Computed values

Within r2SCAN meta-GGA, Ti$_5$CoSb$_2$ in I4/mcm is found to have an energy above hull of 40 meV/atom, a cohesive energy of 4.63 eV/atom, a states at Fermi level of 0.94 per eV per atom, an unenhanced Sommerfeld coefficient of 17.84 mJ/(mol K²), a density of 6.50 g/cm³ and a formation energy with spin-orbit coupling of -0.474 eV/atom.
Within r²SCAN+U, TiO in Pmm2 is found to have an energy above hull of 75 meV/atom, a states at Fermi level of 0.06 per eV per atom, an unenhanced Sommerfeld coefficient of 0.28 mJ/(mol K²) and a density of 4.24 g/cm³. As measured, TiO (phase not stated) has a density of 4.88 g/cm³.